## Ba2HfO4 in I4/mmm, interstitial H
derived from HSE06, and from the study of a defect (r²SCAN, against HSE06's band edges) results
ΔEf(H⁺) for EF at the donor level of hydrogen: 1.63 eV